Calculated properties

Formula; Symmetry; Functional; Result
ScZrFeCo; P4mm; r2SCAN; "unit cell volume 63.80 Å³; number of formula units Z 1"
Cd3Hg5S6Se2; P3m1; r2SCAN+rVV10+SOC; "unit cell volume 416.3 Å³; number of atoms in the cell 16"